Calculated properties

O8Ti3Zr in P2, #3 by HSE06 -> volume of the conventional unit cell (12 atoms) 127.9 Å³
Al4IrTi in Cmmm, #65 by MS1 -> unit cell volume 221.4 Å³, number of formula units Z 2